* orthorhombic Ga3LaBaO7 (Cmm2): phonons at Γ and the response to a field (r2SCAN) static dielectric constant ε_s (AMSET input) 11.7, effective polar-optical-phonon (POP) energy 50 meV